First-principles data

According to r2SCAN shifted to the HSE06 gap, AgSO4 (No. 82) has a calculated onset above band gap of 0.18 eV, an onset of direct absorption at 10 per μm of 2.08 eV, a direct absorption at 589 nm of 27 per μm and an efficiency of an ideal solar cell 0.5 μm thick by direct absorption of 16.6 %.